DFT results

1. Ni7SnAl4 (P-3m1): HSE cell volume 146.6 Å³, number of formula units Z 1
2. NdAgSb2 (P4/nmm): r²SCAN+rVV10 cell volume 203.0 Å³, number of atoms in the cell 8
3. Cd3PAt3 (Pm): r²SCAN+rVV10 cell volume (7 atoms) 258.9 Å³, volume per atom 36.98 Å³
4. Cu2Co3In3 (P-62m): GGA-PBEsol cell volume 120.6 Å³, number of atoms in the cell 8
5. natroxalate (NaCO2): GGA-PBEsol cell volume 189.6 Å³, number of formula units Z 4
6. silver hydrogen fluoride (R-3m): PET-MAD-S 1.6+D3(BJ) (machine-learned potential) cell volume (hexagonal axes, Z = 3) 163.3 Å³, volume per atom 13.61 Å³
7. Ni6GaAl5 (Cmmm): GGA-PBEsol cell volume (Z = 2) 281.7 Å³, volume per atom 11.74 Å³
8. ordered GeSe0.5Te0.5 (R3m): DFT-LDA cell volume (hexagonal axes, 12 atoms) 297.8 Å³
9. Zn2NI (Pnma): PET-OMat-S (machine-learned potential) cell volume 327.0 Å³, number of formula units Z 4
10. Ga5N2PAs2 (Cm): GGA-PBEsol cell volume (Z = 2) 339.2 Å³, volume per atom 16.96 Å³
11. NbRhSb (F-43m): GGA-PBEsol cell volume 231.9 Å³, number of atoms in the cell 12
12. ZnSnGePAs (P1): GGA-PBEsol cell volume 107.3 Å³, number of atoms in the cell 5
13. hexagonal WO3 (P6/mmm): r²SCAN cell volume (Z = 3) 179.2 Å³, volume per atom 14.93 Å³
14. Ge4SiSe6 (Cc): r²SCAN+rVV10 cell volume (44 atoms) 1205 Å³
15. MgHf3N4 (Pm-3m): HSE cell volume (8 atoms) 90.09 Å³
16. Rb2CdZnAs2 (P-6m2): GGA-PBEsol cell volume 179.8 Å³, number of formula units Z 1
17. Cs2SnTe4 (Pnma): r²SCAN+rVV10 cell volume 1167 Å³, number of formula units Z 4
18. Mo2As3 (C2/m): r²SCAN cell volume (Z = 4) 348.6 Å³
19. ReAu11Bi6Sb12Te6 (P3): r²SCAN cell volume 951.8 Å³, number of atoms in the cell 36
20. WSO2 (Cmmm): PET-MAD-S 1.6 (machine-learned potential) cell volume 436.3 Å³, number of atoms in the cell 24, volume per atom 18.18 Å³
21. Ti4PtZn (Cmmm): BLYP cell volume 201.9 Å³, number of atoms in the cell 12, volume per atom 16.83 Å³
22. YBi3O4Se2 (Amm2): MACE-MPA-0 (machine-learned potential) cell volume (Z = 2) 379.8 Å³
23. Ga2Al2N3Sb (Pm): PET-OMAD-S (machine-learned potential) cell volume 122.8 Å³, number of atoms in the cell 8
24. U2Co3Al9 (Cmcm): r²SCAN cell volume 875.8 Å³, number of atoms in the cell 56